DFT results

| crystal | symmetry | method | result | measured |
|---|---|---|---|---|
| L12 TiNi3 | Pm-3m | PBEsol | formation energy -0.50 eV/atom | TiNi3 (D024, P63/mmc): formation enthalpy = -140 kJ/mol, or -0.363 eV/atom |
| PtGeAs | Pbca | r2SCAN | nearest neighbours (Ge–As) 2.46 Å; nearest neighbours (Pt–Ge) 2.46 Å | - |
| Ge3Si7 | R3m, no. 160 | Tersoff (force field) | volume 20.8 Å³/atom | - |
| GaSnF5 | C2/c, no. 15 | r²SCAN + SOC | valence spin splitting 0.00 meV; valence spin splitting coefficient α 0.00 eV Å; conduction spin splitting 0.00 meV; conduction spin splitting coefficient α 0.00 eV Å | - |